First-principles data

With PBEsol+DMFT, we obtain for Co4NiAl3 in Cmmm, No. 65 an electronic heat capacity coefficient γ of 39.784 mJ/(mol K²).